Computed values

- ReIn3P2 in P-6m2: r²SCAN+rVV10, from the optical spectrum intraband plasma energy ħω_p 5.93 eV